## tetragonal Ge$_2$Os$_5$Ti$_3$ [I4/m]
DFT (r2SCAN) results
unit cell volume: 568.0 Å³
number of atoms in the cell: 40

## monoclinic ordered Ga$_{0.6}$Al$_{0.4}$Bi [C2]
DFT (PBEsol) results
unit cell volume: 637.4 Å³
number of atoms in the cell: 20

## Pb4SnSe2Te3 [Imm2]
DFT (r2SCAN) results
unit cell volume (20 atoms): 646.0 Å³
volume per atom: 32.30 Å³

## tetragonal InLiTe$_4$Zn$_2$ [I$\bar{4}$]
hybrid DFT (HSE06) results
unit cell volume: 493.0 Å³
number of atoms in the cell: 16
volume per atom: 30.81 Å³

## monoclinic IrNi$_2$ [C2/m]
DFT (r2SCAN) results
unit cell volume (12 atoms): 143.9 Å³

## Hf2Mo3Ge4 [P21/c]
DFT (PBEsol) results
unit cell volume (Z = 2): 290.2 Å³
volume per atom: 16.12 Å³

## C54 Ge$_2$Ti
MACE-MPA-0 (machine-learned potential) results
unit cell volume: 385.1 Å³
number of formula units Z: 8

## rhombohedral Mo$_3$PdSe$_8$ [R$\bar{3}$]
DFT (PBEsol) results
unit cell volume (hexagonal axes, 36 atoms): 691.9 Å³